First-principles data

titanium cobalt silicide (Ti3Co2Si4) (C2/m, monoclinic)
functional: r2SCAN
plasma frequency: 1.64 eV
rms Fermi velocity: 1.94 ×10⁵ m/s
resistivity times mean free path: 38.1 ×10⁻¹⁶ Ω m²
lowest plasma frequency: 1.45 eV
highest plasma frequency: 1.81 eV
resistivity times mean free path along best axis: 34.1 ×10⁻¹⁶ Ω m²